Calculated properties

## WHfB₃ (Cmcm)
r2SCAN results
bulk modulus: 298 GPa

## WIn₂O₆ (P4₂/mnm)
r2SCAN results
bulk modulus: 196 GPa

## Al₅InPSb₅ (P3m1)
vdW-DF2 results
bulk modulus: 41 GPa

## Mg8NiIn2 (Immm)
r2SCAN results
bulk modulus: 47 GPa

## ZnInAlO4 (Cmcm)
r2SCAN results
bulk modulus: 176 GPa

## InY₄Se₂S (I4/mmm)
PBEsol results
bulk modulus: 77 GPa

## Ca2TiReO6 (P21/c)
r2SCAN results
bulk modulus: 195 GPa

## V₅MgO₁₀ (P1)
r²SCAN+U results
bulk modulus: 153 GPa

## Al₄Fe₈Er (I4/mmm)
r2SCAN results
bulk modulus: 121 GPa

## Ta3Pd2 (I4/mmm)
PBEsol results
bulk modulus: 220 GPa

## Sc2HfTiAs4 (P2/m)
r2SCAN results
bulk modulus: 102 GPa

## Pd₂YSrP₂ (P3̄m1)
r2SCAN results
bulk modulus: 98 GPa

## Al₅Ni₄Co (P4/mmm)
r2SCAN results
bulk modulus: 177 GPa

## Ga₂AgPdSc₄ (R3̄m)
r2SCAN results
bulk modulus: 95 GPa

## In₂BAs₂Sb (Imm2)
PET-OMat-S+D3(BJ) (machine-learned potential) results
bulk modulus: 63 GPa

## AgLiSb₂O₄ (Pm)
SevenNet-l3i5 (machine-learned potential) results
remark: doubtful: it relaxed to a cell whose proportions differ from the given one's by over 8%
bulk modulus: 19 GPa

## Ti₂GeO₆ (P3̄1m)
PBEsol results
bulk modulus: 235 GPa

## CoPd₂Mn (I4/mmm)
PBEsol results
bulk modulus: 181 GPa

## ScCuCl₄ (I4̄)
PBEsol results
bulk modulus: 6 GPa

## Cu₂SrGeSe₄ (Ama2)
r²SCAN+rVV10 results
bulk modulus: 50 GPa

## MgSc5Nb6O24 (P1)
r2SCAN results
bulk modulus: 165 GPa

## TaCu₂Ge (P4/mmm)
r2SCAN results
bulk modulus: 177 GPa

## Nb4As3P (C2)
r2SCAN results
bulk modulus: 178 GPa

## PtSmGe (Pnma)
r2SCAN results
bulk modulus: 123 GPa

## MnCaF₄ (C2/c)
r²SCAN+U results
bulk modulus: 72 GPa

## GaSiAs (Imm2)
r²SCAN+rVV10 results
bulk modulus: 80 GPa

## Al₄NAs₂P (R3m)
LDA results
bulk modulus: 89 GPa

## NaCl-type KBr
AFQMC results
bulk modulus: 17 GPa
measured: bulk modulus 15.2 GPa (NaCl type, mean cation polyhedral modulus, equals crystal's by symmetry)

## VSr₂F₆ (P2₁/c)
r²SCAN+U results
bulk modulus: 41 GPa

## MoTaHfO₆ (P3̄1c)
r²SCAN+U results
bulk modulus: 189 GPa

## MnCuS₂ (Pna2₁)
r2SCAN results
bulk modulus: 73 GPa

## In₄B₆O₁₅ (R3)
r2SCAN results
bulk modulus: 73 GPa